Cu2Se3Si (No. 9), copper self-interstitial (Cu_i), in the growth environment that most promotes this defect | r2SCAN with HSE06 band edges (remark: further charges may be stable) | formation energy (EF = Eg/2) 1.32 eV
As2CaO8Pt (No. 12) | DFT (PBEsol) | lowest zone-centre optic mode frequency (negative when imaginary) 56.05 cm^-1 | orientationally averaged electronic relative permittivity εr,∞ 4.301 | long-wavelength index of refraction (isotropic average) 2.074
Au2LaRh (No. 15) | HSE06 hybrid DFT | theoretical E_gap 0.00 eV
Fe2GaMn (No. 123), (100) surface plane, FeGa termination above FeMn and, on the other side, FeMn termination above FeGa | r2SCAN meta-GGA | avg. surface energy γs 1.98 J/m^2 | azimuthally averaged mean surface stress (tensile > 0) 1.4 N/m
AlCa3P3 (No. 62), hydrogen at an interstitial site (H_i), in the growth environment that most promotes this defect | r2SCAN with HSE06 band edges | formation energy (EF = Eg/2) 0.97 eV
ScOsGe (P-62m) | PBEsol + SOC | superconducting gap Δ 0.024 meV | λL 95 nm | coherence length in the superconducting state 2200 nm | renormalized Sommerfeld coefficient γ0(1 + λep) 2.9 mJ/(K² mol of formula units) | total DOS at the Fermi level (both spins) 0.30 per eV per atom | plasma energy ħω_p 2.4 eV
Ge2Lu2O7 (No. 12), neutral lutetium vacancy defect (VLu), supercell size: 33 atoms | r2SCAN meta-GGA | average displacement of first-nearest-neighbor atoms away from the defect site 0.250 angstrom | maximum host-atom displacement 0.443 angstrom
SbSiV6 (No. 200) | r2SCAN meta-GGA | plasma frequency 2.92 eV | Fermi velocity vF (rms) 1.96 ×10⁵ m/s | resistivity–mean free path product (ρλ) 13.9 ×10⁻¹⁶ Ω m²
K3N2Na3O8 (No. 60) | r2SCAN shifted to the HSE06 gap | static refractive index n(0) 1.58 | clamped-ion dielectric permittivity ε(∞) 2.50 | index of refraction at 589 nm 1.59 | birefringence in the long-wavelength limit 0.001 | birefringence value (Δn) at λ = 589 nm 0.001 | V-number 68
BaO6RhTe (No. 149) | r2SCAN and HSE06 | static dielectric constant ε0 10.5
Hg3MgS4 (No. 215), cerium-on-mercury substitution (CeHg) | r2SCAN+rVV10 with HSE06 band edges (remark: further charges may be stable) | PL FWHM (300 K, electron capture, initial charge +2) 0.30 eV
BaBrEuP (No. 160) | r2SCAN+rVV10 | per-atom electron population of the occupied Ba(5p) states 5.9 | band center ε_5p − EF of occupied Ba states -14.08 eV | per-atom electron population of the occupied Eu(5d) states 1.3 | per-atom electron population of the occupied Eu(4f) states 6.8 | band center ε_4f − EF of occupied Eu states -0.15 eV | per-atom electron population of the occupied P(3p) states 4.4